Simulation summary

orthorhombic perovskite ZrCaS3; r²SCAN; mean electron mass 0.59 electron masses
CrKSeS [R3m, no. 160]; r²SCAN; mean electron mass 0.60 electron masses
TiCs2I5Br [I4mm, no. 107]; r2SCAN+rVV10; mean electron mass 2.00 electron masses
ZnMg3Cl8 [R-3m, no. 166]; r2SCAN+rVV10; mean electron mass 0.52 electron masses
Bi2SO6 [C2/c, no. 15]; r²SCAN; mean electron mass 0.55 electron masses
Cu2SrS2 [I4/mmm, no. 139]; r²SCAN; mean electron mass 0.40 electron masses
Sn3S2Se4 [P3m1]; rev-vdW-DF2; mean electron mass 0.30 electron masses
ScLaS3 [Pnma, no. 62]; r²SCAN; mean electron mass 1.20 electron masses
NpCs2Se3 [C2/m, no. 12]; r2SCAN+rVV10; mean electron mass 20.00 electron masses
MnTlLiBr4 [I-4, no. 82]; r2SCAN+U+rVV10; mean electron mass 12.00 electron masses
CaB4O7 [Cmcm, no. 63]; GGA-PBEsol; mean electron mass 0.73 electron masses
WHoB4 [Pbam, no. 55]; r²SCAN; mean electron mass 0.51 electron masses
CuSr2LiAs2 [P-6m2, no. 187]; r²SCAN; mean electron mass 0.58 electron masses
Al3PAs2 [I-4m2, no. 119]; WC (remark: doubtful); mean electron mass 0.31 electron masses
AuBa8Sb5 [I-4, no. 82]; r2SCAN+rVV10; mean electron mass 1.40 electron masses
beta-CuCNS [R3m, no. 160], uniaxial strain ε = +1.6% along [11-20]; r²SCAN (remark: doubtful); mean electron mass 1.67 electron masses
Pa4Li3KO12 [Im-3, no. 204]; r²SCAN; mean electron mass 5.10 electron masses
Al4AuAg3S2Te6 [P1, no. 1]; r²SCAN; mean electron mass 0.15 electron masses
Ga2CuLiSe2S2 [C2, no. 5]; r²SCAN; mean electron mass 0.20 electron masses
LiK2SbBr6 [R-3, no. 148]; r2SCAN+rVV10; mean electron mass 0.95 electron masses
MgNa2H4 [I4/mmm, no. 139]; TASK; mean electron mass 0.60 electron masses
HfV2O6 [C2/m]; r2SCAN+U; mean electron mass 4.00 electron masses
Ga5NP4 [Imm2, no. 44]; GGA-PBEsol (remark: doubtful: the gap is so narrow that the bands may be inverted); mean electron mass 0.09 electron masses
Tc2KRb3O8 [P-3m1, no. 164]; r²SCAN; mean electron mass 4.30 electron masses
Mg4Cl3FAt4 [I-42m, no. 121]; rVV10; mean electron mass 0.16 electron masses
AlInTeS2 [Cm, no. 8]; HSE06+D3(BJ); mean electron mass 0.21 electron masses
SnMg2Cs3Cl9 [P-3m1, no. 164]; r2SCAN+rVV10; mean electron mass 0.47 electron masses
C4H10ClNO [P-1]; r2SCAN+rVV10; mean electron mass 1.40 electron masses
Bi2CaS2O2 [Cm, no. 8]; GGA-PBEsol; mean electron mass 0.50 electron masses
ScClBr2 [C2/m]; rVV10 (remark: doubtful); mean electron mass 1.49 electron masses
C9H18N2O4 [P2_1, no. 4]; r2SCAN+rVV10; mean electron mass 4.70 electron masses
WMo2Te2Se4 [P3m1]; r2SCAN+rVV10; mean electron mass 0.75 electron masses